HSE06 gives Ga₂Al₅P₄Sb₃ (No. 160) a volume of the unit cell (hexagonal axes) of 1008 Å³, a number of atoms in the cell of 42 and a volume per atom of 23.99 Å³.

r²SCAN gives V₃Mo₄ (No. 148) a volume of the unit cell (hexagonal axes) of 610.8 Å³ and a number of formula units Z of 6.

r2SCAN+U predicts that WMoO₆ (No. 14) has a volume of the unit cell (32 atoms) of 425.6 Å³ and a volume per atom of 13.30 Å³.

r²SCAN predicts that Li3N (P6/mmm) has a volume of the unit cell of 43.51 Å³, a number of atoms in the cell of 4 and a volume per atom of 10.88 Å³.

r²SCAN gives Mg₂Ga₃ (No. 166) a volume of the unit cell (hexagonal axes, Z = 3) of 283.2 Å³.

r2SCAN+rVV10 gives Tl₂AgCoF₆ (No. 225) a volume of the unit cell of 592.4 Å³ and a number of atoms in the cell of 40.

PBEsol predicts that InAl₃As₄ (No. 38) has a volume of the unit cell of 385.0 Å³, a number of atoms in the cell of 16 and a volume per atom of 24.06 Å³.

PBEsol gives Hf₂SnGeO₈ (No. 71) a volume of the unit cell (24 atoms) of 278.4 Å³ and a volume per atom of 11.60 Å³.

r²SCAN gives Nb₂ZrTiN₄ (No. 156) a volume of the unit cell of 85.63 Å³ and a number of atoms in the cell of 8.

r2SCAN+rVV10 gives Cs₃ScBi₂ (No. 72) a volume of the unit cell of 1165 Å³ and a number of formula units Z of 4.

r²SCAN gives LaY₅Al₆ (No. 71) a volume of the unit cell (24 atoms) of 577.0 Å³ and a volume per atom of 24.04 Å³.

PBE+D3(BJ) gives B₂S₂Te (No. 164) a volume of the unit cell (5 atoms) of 79.37 Å³.